Calculated properties

| Formula | Symmetry | System | Theory | Remark | Result |
|---|---|---|---|---|---|
| Li4TbDy3Te8 | R-3m | - | r2SCAN+rVV10 | - | volume 28.3 Å³ per atom |
| La2PdS3 | C2/c | free holes | r2SCAN + spin-orbit coupling | - | Seebeck coefficient at 600 K (doping 1e+18 per cm³) 664 μV/K; Seebeck coefficient at 600 K (doping 1e+19 per cm³) 466 μV/K; Seebeck coefficient at 600 K (doping 1e+20 per cm³) 268 μV/K; Seebeck coefficient at 600 K (doping 1e+21 per cm³) 78 μV/K |
| Zr5Si2Bi2 | Cmce | - | r2SCAN | - | density 7.93 g/cm³; energy above competing phases -25 meV/atom; cohesive energy 5.46 eV/atom; states at Fermi level 0.65 per eV per atom |
| K3BP2 | C2/c | (110) face, P termination above K, from the bulk band edges | r2SCAN+rVV10 | - | surface electron affinity 1.83 eV |
| CoSc7I12 | R-3 | - | HSE06 | - | theoretical band gap 0.74 eV |
| RhPt8 | I4/mmm | - | BLYP | - | density of states within about 0.2 eV of the Fermi level 1.893 states/eV per atom |
| CsGa7 | R-3m | - | r2SCAN + spin-orbit coupling | The undoped crystal's own electrons and holes change the coefficient by 10 μV/K or more up to 10²⁰ per cm³ at 300 K, up to 10²⁰ at 600 K and up to 10²⁰ at 900 K, and the second set's often at heavier doping and lower temperature too. Those values, of which some even have their sign reversed, hang on the overlap, and on giving electrons and holes the same relaxation time. r2SCAN can close a real gap. HSE06 gives these bands no gap | undoped Seebeck coefficient with scattering by density of states (300 K) 44 μV/K; undoped Seebeck coefficient with scattering by density of states (600 K) 106 μV/K; undoped Seebeck coefficient with scattering by density of states (900 K) 104 μV/K |
| NiGa2Se4 | P-3m1 | 600 K | r2SCAN+rVV10 | - | lattice thermal conductivity 4.8 W/(m K); isotopically pure lattice thermal conductivity 4.9 W/(m K); lattice thermal conductivity in 100 nm grains 3.4 W/(m K); lattice thermal diffusivity 2.7 mm²/s; isochoric heat capacity 1.81 MJ/(m³ K); heat capacity weighted anharmonic linewidth percent of frequency 2.2 |
| CaCdO2 | R-3m | - | r2SCAN | - | density 5.75 g/cm³; energy above competing phases 1 meV/atom; cohesive energy 4.46 eV/atom |
| francisite (BiCu3O2(SeO3)2Cl) | - | - | BLYP | of the electrons alone, at long wavelengths | refractive index 2.55; birefringence 0.568 |
| LaPd2Ga5 | Immm | - | r2SCAN | - | permittivity at 633 nm (ε1) -3.2; permittivity at 633 nm (ε2) 24 |
| La4Zn2O | I4/mmm | - | isotropic Eliashberg theory in r2SCAN | - | superconducting temperature by isotropic Eliashberg theory 0.0 K |
| Rb2Ag2ZrSe2S2 | C2 | - | r2SCAN+rVV10 | - | electron density of states mass 0.41 m_e; effective density of conduction states at 300 K 6.6e+18 per cm³; distance to the next conduction band 0.62 eV; hole mass 0.90 m_e; hole density of states mass 2.5 m_e; effective density of valence states at 300 K 9.8e+19 per cm³ |
| LaY3O6 | C2 | O vacancy, 4c position, (x, y, z) = (0.11, 0.4, 0.7), growth chemical potentials minimizing the defect's E_form | r2SCAN with HSE06 band edges | further charges may be stable | formation energy with Fermi level in mid gap -1.12 eV |
| ordered Hf0.25Zr0.5Ti0.25O2 | I4/mmm | - | GW (G0W0 from r2SCAN) | - | theoretical smallest direct gap 3.124 eV; median energy of the optical transitions 9.024 eV |
| La2Rh3Zn | R-3m | Al substituting for Zn, substitution level 1/4 | optB88-vdW | - | density of states within about 0.4 eV of the Fermi level 0.450 states/eV per atom |